Calculated properties

Br3CeN (F222) / r²SCAN / cell volume 3802 Å³ / number of formula units Z 16
Ni2ScZr2 (C2/m) / r²SCAN / cell volume (20 atoms) 360.6 Å³
Pd29Tl7 (Pmm2) / r²SCAN / cell volume 583.2 Å³ / number of atoms in the cell 36
Ce3O9Th2 (Cm) / r²SCAN+U / unit-cell volume (Z = 2) 434.0 Å³
Ca2NI (R-3m) / r²SCAN+rVV10 / cell volume (hexagonal axes, 12 atoms) 269.2 Å³ / volume per atom 22.43 Å³
AgCrTe2 (R3m) / r²SCAN+rVV10 / volume of the conventional unit cell (hexagonal axes, 12 atoms) 310.1 Å³
Cd3SeSTe (C2221) / r²SCAN+D4 / unit cell volume 702.0 Å³ / number of formula units Z 4
Ba2ZrSnO6 (Fm-3m) / GGA-PBEsol / conventional cell volume 572.0 Å³ / number of formula units Z 4 / volume per atom 14.30 Å³
VSiC2 (P3m1) / GGA-PBE / unit cell volume 133.0 Å³ / number of formula units Z 3
C13H16O2 (C2) / r²SCAN+rVV10 / conventional cell volume (124 atoms) 1073 Å³
Pt5Zn (C2/m) / r²SCAN / unit cell volume 179.7 Å³ / number of formula units Z 2
Be7Cd8SnSi16As32 (I-4) / r²SCANh / volume of the conventional unit cell 2788 Å³ / number of formula units Z 2
In3GaSb4 (Fmm2) / r²SCAN / unit-cell volume 1073 Å³ / number of atoms in the cell 32
NaLaZr2O6 (C2/c) / GGA-PBEsol / volume of the unit cell 671.5 Å³ / number of atoms in the cell 40 / volume per atom 16.79 Å³
Ga2Mn2Zn3 (Pnma) / GGA-PBE / unit cell volume (Z = 4) 417.2 Å³
Ag3As2AuCsRb (Cm) / HISS+SOC / volume of the unit cell 558.6 Å³ / number of atoms in the cell 16